According to r²SCAN, MgZnSn₂As₄ (space group Aem2) has a unit cell volume of 849.1 Å³ and a number of formula units Z of 4.